Calculated properties

With r2SCAN meta-GGA, we obtain for MgTa2C (space group P63/mmc) a magnetization M of 0.00 μB/atom.
With DFT (PBE), we obtain for Ba3Zn2As4 (space group C2/m) a magnetization M of 0.00 μB/atom.